YTi3O6 (space group Ia-3), j: 0.1, double counting: following, bands: r2scan, kelvin: 600, wavelength: 633
functional: r2SCAN+DMFT at 600 K with J = 0.1 eV and no U on the anions, paramagnetic, from the conductivity under 0.5 eV
remark: as a metal, which may be false
plasma energy from the DMFT conductivity integrated up to 0.5 eV: 2.00 eV